{"compound": "orthorhombic Sc₈BiSbSe₆", "space_group": "Cmmm, #65", "method": "PBEsol", "mean distance from Bi to its 6 nearest neighbours [Å]": 2.837}